monocalcium aluminate [P21/m] was studied in DFT (r2SCAN), where its volume of the conventional unit cell (Z = 2) equals 144.2 Å³. Within DFT (r2SCAN), Y5NiTe4 [I4/m] is found to have a unit cell volume of 569.1 Å³ and a number of atoms in the cell of 20. yttrium niobate [P-421m] was studied in DFT (PBEsol), where its unit cell volume (12 atoms) equals 155.7 Å³ and its volume per atom equals 12.97 Å³. NaLiBF5 [C2/c] was studied in PET-MAD-S 1.6 (machine-learned potential), where its unit cell volume (Z = 4) equals 360.1 Å³. In4AlGa3N2As6 [Cm] was studied in DFT (PBEsol), where its cell volume (32 atoms) equals 695.0 Å³ and its volume per atom equals 21.72 Å³. Within DFT (PBEsol), Cd2Zn2S3Se [P3m1] is found to have a unit cell volume (8 atoms) of 181.7 Å³. Within DFT (r2SCAN), Ca2ZnN2 [I4/mmm] is found to have a unit cell volume of 159.5 Å³ and a number of formula units Z of 2. Mg2CuAlTe4 [I-42m] was studied in vdW-DF, where its conventional cell volume equals 521.1 Å³, its number of atoms in the cell equals 16 and its volume per atom equals 32.57 Å³. Within DFT (r2SCAN), HfZr2C2 [C2/m] is found to have a conventional cell volume (Z = 4) of 309.2 Å³. Within r2SCAN+rVV10, alpha-selenium(IV) oxide is found to have a conventional cell volume of 347.5 Å³ and a number of atoms in the cell of 24. Sn4CdS5 [I-4m2] was studied in SevenNet-0 (machine-learned potential), where its conventional cell volume equals 645.4 Å³ and its number of atoms in the cell equals 20. ReFeB2 [Amm2] was studied in r2SCAN+rVV10, where its unit cell volume equals 72.47 Å³ and its number of atoms in the cell equals 8. WSTe [P-3m1] was studied in rev-vdW-DF2, where its conventional cell volume (6 atoms) equals 129.8 Å³. Within DFT (PBEsol), Ir7Al3 [C2/m] is found to have a unit cell volume (20 atoms) of 276.6 Å³ and a volume per atom of 13.83 Å³. Within DFT (PBEsol), SiGe7 [P3m1] is found to have a unit cell volume (8 atoms) of 179.1 Å³. Rh2CuSn [I4/mmm] was studied in DFT (r2SCAN), where its cell volume V (8 atoms) equals 116.5 Å³.